{"formula": "PdHfO4 (palladium hafnium oxide)", "sg": "P2/m", "xc": "r2SCAN meta-GGA", "cell volume [Å³]": 345.6, "number of formula units Z": 5, "volume per atom [Å³]": 11.52}
{"formula": "intermetallic ZrIr2Au", "sg": "P4/mmm", "xc": "vdW-DF-cx", "cell volume [Å³]": 64.21, "number of formula units Z": 1}